DFT results

With r2SCAN+U, we obtain for KCr(SO4)2 (P-3) (at 300 K) a lattice thermal conductivity of a polycrystal with 100 nm grains of 1.9 W/mK, a lattice thermal diffusivity (D$_{lat}$) of 1.1 mm²/s and an isochoric heat capacity per unit volume of 2.05 MJ/(m³ K).